Simulation summary

| compound | space group | functional | result |
|---|---|---|---|
| Mo-W compound Mo3W5 | Im-3m | MACE-MPA-0 (machine-learned potential) | volume of the conventional unit cell 254.2 Å³; number of formula units Z 2; volume per atom 15.88 Å³ |
| Ag3CuBr4 | R-3m | LDA | volume of the conventional unit cell (hexagonal axes, Z = 3) 506.4 Å³ |
| delta-AuSn | P63/mmc | rev-vdW-DF2 | conventional cell volume (Z = 2) 96.41 Å³; volume per atom 24.10 Å³ |
| CrB-type NbB | Cmcm | r2SCAN | volume of the conventional unit cell (8 atoms) 91.34 Å³ |
| ordered AlAs0.4P0.6 | R3m | PBEsol | unit cell volume (hexagonal axes) 641.5 Å³; number of atoms in the cell 30 |
| barium lanthanum copper sulfide (BaLaCuS3) | P21/m | PBEsol | unit cell volume 303.7 Å³; number of atoms in the cell 12; volume per atom 25.31 Å³ |
| zirconium chromium hydride (ZrCr2H4) | I41/a | r2SCAN | cell volume V (28 atoms) 242.5 Å³ |
| cadmium aluminum boride (CdAl2B6) | P6/mmm | LDA | volume of the conventional unit cell (Z = 1) 81.71 Å³ |